First-principles data

When VNbBa2S6 (space group C2/m) is calculated with DFT (r2SCAN), the largest spin moment within a sphere is 1.44 μB.

When Ni2NpSi2 (space group I4/mmm) is calculated with DFT (r2SCAN), the largest spin moment within a sphere is 3.53 μB.

We ran DFT (r2SCAN) on Ir4CrTi5 (space group P4/mmm) and found that its largest spin moment within a sphere is 1.12 μB.